With DFT (r2SCAN), we obtain for AgIr2As2Cl (space group I4/mmm) (face: (0 0 1)) a {001} Wulff area fraction of 77 %.